{"formula": "Hf2TiNbN4", "sg": "P2/m", "xc": "PBEsol", "elastic Debye temperature [K]": 608.2}
{"formula": "TiRhCu2Ni2", "sg": "Imm2", "xc": "PBEsol", "elastic Debye temperature [K]": 461.3}
{"formula": "TaMoC2", "sg": "R3m, No. 160", "xc": "PBEsol", "elastic Debye temperature [K]": 619.8}
{"formula": "InFeB2O6", "sg": "R-3, No. 148", "xc": "PBEsol", "remark": "not the ground state", "elastic Debye temperature [K]": 627.6}
{"formula": "Sc2TiZn", "sg": "P4/mmm, No. 123", "xc": "PBEsol", "elastic Debye temperature [K]": 386.8}
{"formula": "NbVMo2B4", "sg": "Amm2, No. 38", "xc": "PBEsol", "elastic Debye temperature [K]": 797.1}
{"formula": "SrCoO6Br", "sg": "P312", "xc": "LDA+U", "elastic Debye temperature [K]": 504.7}